Calculated properties

Calculations on WFe2 [P63/mmc] (no spin) with DFT (r2SCAN) yield a density ρ of 13.90 g/cc, a cohesive energy of 5.38 eV atom⁻¹ and a density of states at the Fermi level of 1.65 per eV per atom. Calculations on PtTe [R-3m] with DFT (r2SCAN) yield a formation energy of -0.24 eV atom⁻¹.